Computed values

According to optB88-vdW, ordered In2S0.5Se0.5Te2 in Cm, No. 8 has a computed band gap of 0.00 eV. According to r2SCAN+D3(BJ), ordered W0.5Mo0.5AsBr in P3m1, No. 156 (+2% biaxial strain in the (0001) plane, other dimensions held) (remark: doubtful) has a reciprocal of the direction-averaged inverse hole effective mass of 5.290 mₑ. According to r2SCAN+rVV10, Ba2CdP2 in Cmc21, No. 36 has an average QTAIM charge of Ba of 1.31 e, an average QTAIM charge of Cd of 0.37 e and an average QTAIM charge of P of -1.50 e. At the PBE0 level, S_{O}-v_{O} in α-quartz SiO2 in P3221, No. 154 shows a binding energy of the complex for S_{O}× + v_{O}× -> (S_{O}-v_{O})× (positive = bound) of 0.43 eV and a binding energy of the complex for S_{O}× + v_{O}′ -> (S_{O}-v_{O})′ (positive = bound) of 0.63 eV. According to DFT-PBEsol, Sc2TiInO6 in R3, No. 146 (on the lattice of Sc2TiBiO6) has a computed band gap of 0.00 eV. At the DFT-r2SCAN level, Sc3Ru2Ga in P4/mmm, No. 123 shows a unit-cell edge length a of 3.259 Å, a lattice constant c of 9.683 Å, a ρ_calc of 6.567 g cm⁻³ and a mean nearest-neighbour (NN) spacing of 2.770 Å. At the r2SCAN+rVV10 level, LaMg5Ga2(010) surface in Amm2, No. 38 shows a γ_surf of 0.88 J/m^2. At the AFQMC on cohesion (against r2SCAN+rVV10) level, RbK2Ag3P2 in R-3m, No. 166 shows an auxiliary-field quantum Monte Carlo correction to the cohesive energy of -0.19 eV per atom. At the DFT-r2SCAN level, Pd_{Au} (10-fold site) in Au2Cu2Sn in I4mm, No. 107 (1 in 10) shows a substitutional energy of -0.34 eV. At the v2-sregTM level, the (010) surface of AgGaS2 in Pmn21 (15.8 Å film) shows a valence band maximum below the vacuum level of 5.18 eV. At the DFT-r2SCAN level, MgGa3 in I4/mmm, No. 139 shows a ρλ along the worst axis of 7.79 ×10⁻¹⁶ Ω m². According to r2SCAN with HSE06's shift, amorphous zirconium yttrium oxide (Zr0.6Y0.4O1.8) (remark: a learned potential made the glass) has a computed Tauc band gap of 5.171 eV and a refractive index at 633 nm of 2.107. According to HSE12s, Sr2Zn2Al in Immm has a computed band gap of 0.00 eV. According to MS-PBEl, HfTiVN3 in P3m1, No. 156 has a density of electronic states g(E) within roughly 0.2 eV on either side of the Fermi level of 0.492 states/eV per atom. At the DFT-r2SCAN level, HfRuGe in Pnma shows a density of electronic states g(E) within roughly 0.4 eV on either side of the Fermi level of 0.346 states/eV per atom. According to r2SCAN+U+rVV10, CuFeBr2Cl2 in P1, No. 1 has a Curie–Weiss temperature of -19 K. At the DFT-HSE06 level, BaPdCdGa in R3m shows a density of electronic states g(E) within roughly 0.2 eV on either side of the Fermi level of 0.482 states/eV per atom, a ⟨vF⟩ of 6.121 10⁵ m/s, a VRH shear modulus G of 17.77 GPa, a Hill Young's modulus EH of 47.09 GPa, an elastic constant C11 of 85.34 GPa and an elastic constant C12 of 42.28 GPa. According to r2SCAN+rVV10, ErBiSe3 in P21/m, No. 11 (remark: 4f levels left out) has a computed band gap of 1.59 eV. At the DFT (LDA) level, a neutral Ag vacancy in Ag3Cu4 in R3 (28-atom cell, Ag-rich) (remark: doubtful: it includes the strain energy of another functional's geometry) shows a formation enthalpy of 1.27 eV. According to r2SCAN and r2SCAN+rVV10, C12H16K2N12O16Zn in C2/m, No. 12 has a static k value of 5.0. At the DFT-PBEsol level, Ca4HoAl15 in R-3m, No. 166 shows an atomic volume of 19.1 A^3/atom. According to DFT-r2SCAN, ordered Hg0.5Mg0.5S in R3m, No. 160 has a CBM effective mass of 0.14 mₑ. According to DFT-r2SCAN, ordered Ba0.5Ca0.5IrN in P-4m2, No. 115 has a B0 of 121 GPa. At the r2SCAN+rVV10 level, C17H22N2O2 in P1, No. 1 shows an elastic stiffness constant C24 of -1.3 GPa, an elastic stiffness constant C25 of -0.1 GPa, an elastic stiffness constant C26 of 0.5 GPa, an elastic stiffness constant C34 of 0.6 GPa, an elastic stiffness constant C35 of 0.8 GPa and an elastic stiffness constant C36 of 1.5 GPa.